Calculated properties

[HSE06 hybrid DFT] Sc3AuIn2 (space group P4/mmm, no. 123) (remark: doubtful: it relaxed to a cell whose proportions differ from the given one's by over 8%): volume of the conventional unit cell (Z = 1) = 129.7 Å³
[DFT (PBEsol)] Pb7Ga2 (space group P-31m): cell volume V = 249.5 Å³, number of atoms in the cell = 9